r²SCAN, against HSE06's band edges run on Mo6Th2SrK2O24 (space group #2), As incorporated on the Th sublattice (As_Th) finished: donor ionisation energy (EC − ED) = 1.98 eV, acceptor ionization energy = 2.04 eV, min(ET − EV, EC − ET) for the deepest defect level = 1.98 eV
DFT (r2SCAN) run on Sc2Ca3Ge3O12 (space group #230) finished: modulus of elasticity in shear = 70.8 GPa, elastic modulus (E) = 180 GPa, Poisson's ratio ν = 0.27, density = 4.21 g/cm^3, bulk modulus B = 131 GPa, A^U = 0.06
PBEsol+DMFT run on 2H-VSe2 (space group #194) finished: largest screened d-shell local moment in the paramagnetic phase = 0.588 μB, maximum equal-time d-shell moment = 1.871 μB, quasi-particle mass in units of the bare band mass = 1.621
Boltzmann equation in r²SCAN+U+rVV10 run on calcium molybdenum oxide (CaMo2O4) (space group #227) (remark: without scattering by spins) finished: r2SCAN+U BTE phonon thermal conductivity κph in the direction of poorest heat conduction at 300 K = 11.57 W m⁻¹ K⁻¹, ratio of maximum to minimum directional lattice thermal conductivity at 300 K from the Boltzmann transport equation with r2SCAN+U = 1.00, Tr(κph)/3 at 300 K from the phonon Boltzmann equation at the r2SCAN+U level = 11.57 W m⁻¹ K⁻¹, average κ_lat (r2SCAN+U+vdW, 300 K, grain size 20 nm) = 4.38 W m⁻¹ K⁻¹
DFT (r2SCAN) run on barium palladium oxide (BaPdO3) (space group #12) finished: band gap pressure coefficient = -0.9 meV/GPa, computed band gap volume deformation potential = 0.07 eV, computed direct band gap deformation potential ∂Eg,dir/∂ln V = -0.86 eV, bulk modulus B = 78.4 GPa
r²SCAN+U run on calcium molybdenum oxide (CaMoO3) (space group #14) finished: upper limit of the phonon spectrum = 747 1/cm, ⟨ωph⟩ = 339 1/cm, θD (from mean phonon frequency) = 650 K, width of the largest phonon bandgap = 64 1/cm, zero-point energy = 63.0 meV atom⁻¹, mass-specific isochoric heat capacity at 298 K = 0.534 J g⁻¹ K⁻¹
DFT (r2SCAN) run on calcium cobalt carbide (Ca2CoC) (space group #122) finished: max. atomic-sphere spin moment ms = 1.07 μB
DFT (r2SCAN) run on strontium aluminum ruthenium oxide (Sr2AlRuO6) (space group #166) finished: Bader volume averaged over Sr sites = 16.0 Å^3, Bader volume averaged over Al sites = 3.1 Å^3, Bader volume averaged over Ru sites = 9.5 Å^3, Bader volume averaged over O sites = 12.6 Å^3